Calculated properties

Crystal	Symmetry	Case	Functional	Remark	Result
Cd$_{7}$HgS$_{6}$Te$_{2}$	P3m1, trigonal	arsenic on the sulfur site (site 1 of 6), 1 out of 18	r2SCAN	-	calculated maximum bandgap in the neighbourhood of the Fermi energy 0.419 eV; calculated HOMO-LUMO gap 0.000 eV
Cs$_{2}$Nb$_{3}$O$_{5}$Cl$_{7}$	C2/c, monoclinic	-	r2SCAN+rVV10	-	K/G 1.89; v$_{l}$ 4.06 km s⁻¹; transverse elastic wave velocity v$_{t}$ 2.26 km s⁻¹; Debye sound velocity v$_{D}$ 2.52 km s⁻¹; θ$_{Debye}$ 262 K; κ$_{min}$ 0.58 W/m-K
Fe$_{2}$GaC	P6$_{3}$/mmc, hexagonal	-	SevenNet-0 (machine-learned potential)	not the ground state	formation energy from the elements -0.13 eV atom⁻¹
La$_{8}$GeP$_{5}$	I$\bar{4}$, tetragonal	-	r2SCAN	the crystal is unstable	exothermicity of the reaction with Mg(s) 1.08 eV per Mg atom